compound  symmetry  method  result
wolframite-type MgMoO4  P2/c  r2SCAN  cell volume (Z = 2) 130.6 Å³
β-Ti3Au  Pm-3n  r2SCAN  cell volume (8 atoms) 131.4 Å³
MgTaAu₂  Pmmm  HSE06  cell volume (4 atoms) 69.71 Å³; volume per atom 17.43 Å³
LaAuTe  P6̄2m  PBE  cell volume 276.1 Å³; number of atoms in the cell 9; volume per atom 30.68 Å³
HfSe2  Fm-3m  r2SCAN  cell volume (Z = 4) 278.1 Å³
IrPtNi₂Si₅  Imm2  N12  cell volume (Z = 2) 250.6 Å³
TiCu  Cmmm  TPSS  cell volume (8 atoms) 111.7 Å³; volume per atom 13.96 Å³
LaRhPoO₆  P312  HSE06  cell volume (9 atoms) 128.4 Å³; volume per atom 14.26 Å³
KTl2UBr8  P2/m  r²SCAN+rVV10  cell volume 470.8 Å³; number of formula units Z 1
Fe₂Co₃Pt  Cmmm  EAM (force field)  cell volume (Z = 2) 137.2 Å³
WMoS₄  Pmmn  PBE+D3(BJ)  cell volume 208.1 Å³; number of atoms in the cell 12
Co₃Ni₃Pt₈  C2/m  r2SCAN  cell volume 765.0 Å³; number of formula units Z 4; volume per atom 13.66 Å³
Na₂WTlF₆  Fm3̄m  rev-vdW-DF2  cell volume 826.6 Å³; number of formula units Z 4
RbGaF₃  P1̄  r2SCAN  cell volume 188.6 Å³; number of atoms in the cell 10
rock-salt InAs  -  r2SCAN  cell volume (8 atoms) 183.6 Å³
GaBF4  I-42m  PBEsol  cell volume (Z = 2) 177.9 Å³